DFT results

Formula, Symmetry, System, Theory, Remark, Result
C7H13N3O3, P2_1, -, r2SCAN + spin-orbit coupling, -, spin splitting ΔE_VB 0.00 meV; SOC-induced conduction-band spin splitting 0.00 meV
calcium copper selenide CaCu2Se2, P-3m1, -, GW (G0W0@HSE06), -, theoretical direct band gap 1.760 eV
P63/mmc SrCuAs(0001) on R3m InGaZnO4(11-20), -, -, r2SCAN+rVV10 with HSE06 band edges, -, valence band offset of SrCuAs with respect to InGaZnO4 3.23 eV; conduction band offset of SrCuAs with respect to InGaZnO4 0.77 eV
MnIn2Se3S, P1, -, r2SCAN+rVV10, -, antiferromagnetic ordering temperature 19 K; magnetic transition temperature from mean-field theory (MFT) 30 K; Weiss temperature -46 K; total magnon bandwidth W_mag 3.9 meV; spin-wave velocity v_sw (maximum) 3.1 km/s; magnon velocity (minimum) 0.66 km/s
La-Fe compound La3Fe, P-1, -, r2SCAN, -, distance between the nearest lanthanum and iron atoms 2.24 Å
alpha-Li3BO3, -, "v_O defect, site 4e at 0.47 0.14 0.4", HSE06, -, (+2/+1) double donor level above the valence band 2.92 eV; (+2/+1) double donor level below the conduction band 4.35 eV; (+1/0) donor level above the valence band 3.38 eV; (+1/0) donor level below the conduction band 3.89 eV; (0/−1) acceptor level above the valence band 6.67 eV; (0/−1) acceptor level below the conduction band 0.60 eV
Cr-Co-Ga compound CrCo6Ga5, Cmmm, -, r2SCAN, -, formation energy -0.14 eV/atom
cesium ruthenium oxide Cs3RuO3, Cmcm, -, r2SCAN+rVV10, -, energy above the convex hull 0.0 meV/atom; E_coh 3.88 eV/atom; ρ_calc 5.19 g/cm3
perovskite ZnGeO3, Pnma, "Cd_Zn defect, 1 in 8", SevenNet-l3i5 (machine-learned potential), -, energy of substitution 0.89 eV
calcium aluminum nitride Ca3Al2N4, Pnna, at 600 K, r2SCAN, -, 50% quantile of the κ_L-weighted phonon frequency distribution 89 1/cm; 90% quantile of the κ_L-weighted phonon frequency distribution 486 1/cm
Ga8As7N, F-43m, (331) surface, r2SCAN, -, E_surf 0.78 J m⁻²
potassium magnesium vanadium oxide K2MgV2O7, P-42_1m, temperature: 300, "Boltzmann equation in PET-MAD, on a structure that the potential relaxed and DFT didn't", -, "κ_C/(κ_P + κ_C) at room temperature (phonon BTE, ML potential) 44.54 %; MLIP-BTE ratio of four-phonon to total scattering for heat-conducting modes at room temperature 20.4 %; MFP below which phonons contribute 50% of κ_lat at room temperature (ML potential, BTE) 1.9 nm; BTE-calculated a-axis lattice thermal conductivity κ_L at room temperature using a machine learning potential (MLP) 1.26 W/m-K; lattice contribution to the thermal conductivity along b at room temperature (Boltzmann transport, ML interatomic potential) 1.26 W/m-K; c-axis phonon thermal conductivity κ_ph at room temperature (Boltzmann transport equation, MLFF) 0.59 W/m-K"
lithium calcium protactinium selenide Li2CaPaSe4, I-4m2, -, r2SCAN shifted to the HSE06 gap, -, n_⊥c (λ = 589 nm) 2.45; index of refraction along c at a wavelength of 589 nm 2.50
ScAsTe, Pnma, -, r2SCAN, -, elastic stiffness C44 50.0 GPa; elastic stiffness C55 42.6 GPa; elastic stiffness C66 65.7 GPa
In4AsP3, Amm2, -, r2SCAN, -, rms displacement of P along one axis at 0 K 4.9 pm; rms displacement of P along one axis at room temperature 9.5 pm; rms displacement of As along one axis at 0 K 4.2 pm; rms displacement of As along one axis at room temperature 9.8 pm; rms displacement of In along one axis at 0 K 4.1 pm; rms displacement of In along one axis at room temperature 10.3 pm
LaOBr, P4/nmm, at 1.5 GPa, optB88-vdW, without LO-TO splitting, highest optical phonon frequency at Γ 441 1/cm
Hf2Lu2O7/GaN, -, -, r2SCAN, a learned potential made the glass, density ρ of the insulating film 9.002 g/cm3; high-frequency dielectric constant of the insulator 3.816
Ba2Au2HgH6, C2/m, -, r2SCAN, -, average QTAIM atomic volume of Ba 27.6 Å3; average QTAIM atomic volume of Au 28.6 Å3; average QTAIM atomic volume of Hg 34.3 Å3; average QTAIM atomic volume of H 8.3 Å3
hafnium indium nitride HfIn3N4, Pm-3m, -, HSE06, -, average DOS within approximately ±0.4 eV of the Fermi level 0.234 states/eV per atom; maximum zone-centre phonon frequency ω_max of the modelled cell 490.2 1/cm; excess enthalpy over a mechanical mixture of Fm-3m HfN and Fm-3m InN 166.6 meV/atom
KMgTeCl, P21/c, -, "derived from HSE06, and from the study of self-trapping (r2SCAN+rVV10, with the carrier's self-interaction removed), with any spin-orbit correction", -, "theoretical conduction band minimum relative to the small hole polaron level, with any spin-orbit correction to E_g 2.19 eV"
strontium calcium iridium oxide Sr2Ca2IrO6, C2, -, HSE06, -, theoretical bandgap 1.28 eV
Ti5Mn4Pd, P4/mmm, -, r2SCAN, -, bulk modulus B_0 125 GPa
Pr-Pd-In compound Pr2Pd2In, P4/mbm, -, r2SCAN, -, CIE 1976 lightness 75; a* (CIELAB colour) 0.00; b* coordinate in CIELAB colour space 1; C*_ab 1
calcium indium antimonide CaIn2Sb, I-4m2, -, r2SCAN+rVV10, -, wavelength of the reflectance dip 700 nm; minimum reflectance of the dip 64 %